DFT results

DFT-PBEsol gives Am₂O₂BrCl (space group P4mm, No. 99) ((1+1) SL) a net moment of 2.00 μB per atom. DFT-r2SCAN gives Ni₃TiSe₂S₂ (space group Cmm2, No. 35) a net moment of 0.00 μB per atom. r2SCAN+U predicts that magnesium manganite (space group I4₁/a, No. 88) has a net moment of 0.00 μB per atom. As measured, MgMn2O4 (phase not stated) has a saturation moment per atom of 0.029 μB (4.2 K, approximate). r2SCAN+rVV10 predicts that C₁₈H₂₈CuN₆O₁₀ (space group P1̄, No. 2) has a net moment of 0.02 μB per atom. DFT-HSE06 gives Fe₂MnNi (space group Fm3̄m, No. 225) (lattice parameters set to Fe₂MnPt values) a net moment of 2.96 μB per atom. HSEsol gives In₁₆Ga₁₅Si₂P₃₁ (space group Pm, No. 6) a net moment of 0.00 μB per atom. AM05 gives the B19 TiAu (100) surface (film thickness 4.6 Å) a net moment of 0.67 μB per atom. DFT-r2SCAN predicts that ZrTa₂C₃ (space group Immm, No. 71) has a net moment of 0.00 μB per atom. DFT-r2SCAN predicts that Si₁₃C₁₂N (space group R3, No. 146) has a net moment of 0.00 μB per atom. DFT-r2SCAN predicts that Y₂PtAs₂ (space group P6₃/mmc, No. 194) has a net moment of 0.00 μB per atom. DFT-HSE06 predicts that strontium orthoarsenate (space group R3̄m, No. 166) has a net moment of 0.00 μB per atom. rVV10 gives AuCu3-type LuPt₃ a net moment of 0.00 μB per atom. r2SCAN+rVV10 predicts that Ba₅Bi₂Sb (space group Pbam, No. 55) has a net moment of 0.12 μB per atom. DFT-HSE06 gives RbSm₂CuSe₄ (space group Cmcm, No. 63) (remark: 4f moments left out) a net moment of 0.00 μB per atom. DFT-r2SCAN predicts that Tl₃Ti(AsO₄)₃ (space group P2₁3, No. 198) has a net moment of 0.00 μB per atom. DFT-r2SCAN predicts that HfW₂TiO₈ (space group Imm2, No. 44) (lattice parameters set to HfZr₂TiO₈ values) has a net moment of 0.17 μB per atom. r2SCAN+rVV10 gives CsEu₂Cl₆ (space group P3̄1m, No. 162) a net moment of 1.44 μB per atom. DFT-r2SCAN gives K₂YF₆ (space group P6̄2m, No. 189) a net moment of 0.11 μB per atom. DFT-r2SCAN gives TiPt₇BeSi (space group I4mm, No. 107) a net moment of 0.00 μB per atom. DFT-r2SCAN gives YSc₇ (space group Immm, No. 71) a net moment of 0.00 μB per atom. r2SCAN+U gives SrGe2VO6 (space group C2/c) a net moment of 0.00 μB per atom. PBE+D3 gives barium manganite (space group P6₃mc, No. 186) (remark: in its own antiferromagnetic order) a net moment of 0.00 μB per atom. r2SCAN+rVV10 predicts that UO2(SO4) (space group P21/c) has a net moment of 0.00 μB per atom. DFT-r2SCAN predicts that GdP₅ (space group P2₁/m, No. 11) has a net moment of 0.00 μB per atom.